Calculated properties

According to r2SCAN with HSE06's shift, amorphous Ge38Sb6Te29Se27 (remark: a learned potential made the glass; this method failed a lab check: Tauc gap, between like materials) has a computed Tauc gap of 0.639 eV. According to r2SCAN with HSE06's shift, glassy Ta₀.₈₁Nb₀.₁₉O₂.₅ (remark: a learned potential made the glass) has a computed Tauc gap of 4.473 eV and a refractive index n at λ = 633 nm of 2.129. At the r2SCAN with HSE06's shift level, glassy Ta₀.₆₈Ga₀.₁₇Ge₀.₁₅O₂.₂₅₅ (remark: a learned potential made the glass) shows a computed Tauc gap of 4.730 eV and a refractive index n at λ = 633 nm of 1.994. According to r2SCAN with HSE06's shift, glassy Si₀.₅₄Al₀.₃₁Zr₀.₀₈Ca₀.₀₇OxNy (N/(N+O) = 0.48) (remark: a learned potential made the glass) has a computed Tauc gap of 4.058 eV and a refractive index n at λ = 633 nm of 1.869.